## CaPdPt2 [R-3m]
DFT (r2SCAN) results
L* (CIELAB colour): 84
CIELAB a*: -2
CIELAB b*: 8
CIE 1976 a,b chroma: 8

## Heusler YPd2Bi
DFT (r2SCAN) results
L* (CIELAB colour): 78
CIELAB a*: 7
CIELAB b*: 20
CIE 1976 a,b chroma: 21

## Mg8NiSn2 [Immm]
DFT (r2SCAN) results
L* (CIELAB colour): 87
CIELAB a*: -1
CIELAB b*: -1
CIE 1976 a,b chroma: 1

## AgAu2Sn2 [Immm]
DFT (r2SCAN) results
L* (CIELAB colour): 91
CIELAB a*: 2
CIELAB b*: 0.00
CIE 1976 a,b chroma: 2

## MgFe2Rh4Al [P4/mmm]
DFT (r2SCAN) results
L* (CIELAB colour): 81
CIELAB a*: 2
CIE 1976 a,b chroma: 2

## ZnSiAs2 [R3m]
DFT (r2SCAN) results
L* (CIELAB colour): 64
CIELAB a*: -1
CIELAB b*: -4
CIE 1976 a,b chroma: 4

## RhCuAl2 [Cmme]
DFT (r2SCAN) results
L* (CIELAB colour): 78
CIELAB a*: 0.00
CIELAB b*: 4
CIE 1976 a,b chroma: 4

## Sc3RhPd2 [P4/mmm]
DFT (r2SCAN) results
L* (CIELAB colour): 72
CIELAB a*: 2
CIELAB b*: 23
CIE 1976 a,b chroma: 23

## Ca5PdAu4 [P4/mmm]
DFT (r2SCAN) results
L* (CIELAB colour): 78
CIELAB a*: 5
CIELAB b*: 6
CIE 1976 a,b chroma: 8

## Sr2Pd4Ga3Sb [P-4m2]
DFT (r2SCAN) results
L* (CIELAB colour): 85
CIELAB a*: -1
CIELAB b*: 12
CIE 1976 a,b chroma: 12

## ErZnGa [P63mc]
DFT (r2SCAN) results
L* (CIELAB colour): 79
CIELAB a*: 3
CIELAB b*: 9
CIE 1976 a,b chroma: 9

## BaSr2CaPt [P4/mmm]
DFT (r2SCAN) results
L* (CIELAB colour): 76
CIELAB a*: -8
CIELAB b*: 8
CIE 1976 a,b chroma: 11